[PET-OMAD-S (machine-learned potential)] Cd4MgS4Te in Imm2: enthalpy of formation = -0.72 eV atom⁻¹
[r²SCAN+rVV10] Ag3Sn2Ge3P6 in I-43m: enthalpy of formation = -0.07 eV atom⁻¹
[HSE06] WAu6Sn in P4/mmm (remark: doubtful: it includes the strain energy of another functional's geometry): enthalpy of formation = 0.36 eV atom⁻¹
[r²SCAN] TaVSn in Cmcm: enthalpy of formation = -0.04 eV atom⁻¹
[PBEsol] Cd2HgZnTeSe2S in Pm: enthalpy of formation = -0.45 eV atom⁻¹
[r²SCAN] La7Ru2Ag2 in Cmmm: enthalpy of formation = -0.19 eV atom⁻¹
[r²SCAN] Au5Zn2 in Ibam: enthalpy of formation = -0.14 eV atom⁻¹
[TPSS] NbTi2O6 in P-31m (remark: doubtful: it includes the strain energy of another functional's geometry): enthalpy of formation = -2.79 eV atom⁻¹